Task: estimate the PBEsol result for GaIn2N3 (No. 156).
Answer: unit cell volume (6 atoms) 84.33 Å³

Task: estimate the PBEsol result for CuAg9 (No. 47).
Answer: unit cell volume 161.9 Å³, number of formula units Z 1 and volume per atom 16.19 Å³

Q: What does r2SCAN give for BeZnTe2 (No. 156)?
A: The unit cell volume (24 atoms) is 615.1 Å³.

Q: What does PBEsol give for Ir4GeSi3 (No. 6)?
A: The unit cell volume (8 atoms) is 115.2 Å³.

Task: estimate the r2SCAN result for Pd6Ba2P3 (No. 189).
Answer: unit cell volume (Z = 1) 217.5 Å³

Task: estimate the HSE06+D3 result for Al2Te5 (No. 36).
Answer: unit cell volume (Z = 4) 928.4 Å³

Q: What does MACE-MPA-0 (machine-learned potential) give for Sn2PbBaS4 (No. 12)?
A: The unit cell volume is 450.1 Å³ and the number of atoms in the cell is 16.

Task: estimate the r2SCAN result for CdPbF6 (No. 148).
Answer: unit cell volume (hexagonal axes) 375.1 Å³ and number of formula units Z 3

Q: What does PBEsol give for La4Ba2S5O3 (No. 8)?
A: The unit cell volume is 740.8 Å³ and the number of atoms in the cell is 28.

Q: What does r²SCAN+rVV10 give for AlB3N4 (Cm)?
A: The unit cell volume is 135.2 Å³, the number of atoms in the cell is 16 and the volume per atom is 8.450 Å³.

Q: What does PBEsol give for IrSr3N3 (No. 176)?
A: The unit cell volume is 263.4 Å³ and the number of atoms in the cell is 14.

Task: estimate the PBEsol result for Ga3Nd3Ge2O10S3 (No. 190).
Answer: unit cell volume 636.3 Å³, number of formula units Z 2 and volume per atom 15.15 Å³

Task: estimate the LDA result for Al3AgCo2 (No. 123).
Answer: unit cell volume (Z = 1) 74.89 Å³ and volume per atom 12.48 Å³

Q: What does PBE give for TaWNbSi6 (No. 107)?
A: The unit cell volume (18 atoms) is 258.9 Å³.

Q: What does PET-OMat-S (machine-learned potential) give for TiHf3N2 (No. 9)?
A: The unit cell volume is 354.9 Å³ and the number of formula units Z is 4.

Task: estimate the r2SCAN result for BaSnCuSe3 (P21/m).
Answer: unit cell volume 326.2 Å³ and number of formula units Z 2

Q: What does HSE12s give for GaAu2Ca2 (No. 12)?
A: The unit cell volume (Z = 2) is 235.7 Å³.

Task: estimate the rVV10+SOC result for CsCl-type AlPt.
Answer: unit cell volume (Z = 1) 30.03 Å³ and volume per atom 15.01 Å³

Q: What does MACE-MPA-0 (machine-learned potential) give for In3PbBi (P21/m) (remark: doubtful)?
A: The unit cell volume (10 atoms) is 295.0 Å³.

Q: What does rigid-ion Morse (force field) give for ferroelectric orthorhombic zirconia?
A: The unit cell volume is 136.9 Å³ and the number of formula units Z is 4.

Task: estimate the r²SCAN+rVV10 result for K2Cu2SeS (P-6m2).
Answer: unit cell volume 134.0 Å³, number of atoms in the cell 6 and volume per atom 22.34 Å³

Task: estimate the BLYP result for LiKS (No. 187).
Answer: unit cell volume (Z = 1) 73.22 Å³

Q: What does r2SCAN give for KNaGdTaO5 (P4/nmm)?
A: The unit cell volume is 263.7 Å³ and the number of formula units Z is 2.

Task: estimate the LDA result for Al4Ga2Sr (No. 65).
Answer: unit cell volume (14 atoms) 267.5 Å³

Q: What does LDA give for Y2Sc2Ge2N (I4/mmm)?
A: The unit cell volume (14 atoms) is 264.1 Å³.

Q: What does PBEsol give for LaPdGaAl2 (Imm2)?
A: The unit cell volume (Z = 2) is 198.5 Å³.

Task: estimate the r2SCAN result for SnMgSi2O7 (No. 5).
Answer: unit cell volume (Z = 2) 247.6 Å³ and volume per atom 11.26 Å³

Q: What does PBEsol give for Na2PO8Cl (No. 143)?
A: The unit cell volume is 310.3 Å³ and the number of atoms in the cell is 12.

Q: What does r2SCAN give for SrMg4Ge3 (P4/mmm)?
A: The unit cell volume (Z = 1) is 180.6 Å³.

Q: What does r2SCAN give for SrAuSi3 (I4mm)?
A: The unit cell volume (10 atoms) is 193.9 Å³.

Q: What does LDA give for Zn5S2Te3 (No. 160)?
A: The unit cell volume (hexagonal axes, 30 atoms) is 703.0 Å³ and the volume per atom is 23.43 Å³.

Task: estimate the PBE0 result for β-BiKSe2.
Answer: unit cell volume (hexagonal axes, 12 atoms) 365.4 Å³ and volume per atom 30.45 Å³